First-principles data

formula	space group	theory	lowest zone-centre optic mode frequency (negative when imaginary) [cm^-1]	dimensionless electron–phonon coupling λ_el-ph	electron mean free path at 300 K [nm]
Au₂Pt	Immm, no. 71	DFT (PBEsol)	86.26	0.118	37.70